Simulation summary

monoclinic K₂NiCl₂F₂ (C2/m, no. 12)
functional: r2SCAN+U
calculated smallest direct gap: 4.28 eV

trigonal Tb₄Zr₂N₅ (P-3m1, no. 164)
functional: r²SCAN
formation enthalpy: -1.73 eV atom⁻¹

hexagonal MnGe (P6₃/mmc, no. 194)
functional: r²SCAN
shear modulus: 42 GPa
elastic modulus (E): 110 GPa

trigonal NaPdIO₆ (P-31c, no. 163)
functional: r²SCAN
CBM effective mass: 5.00 m_0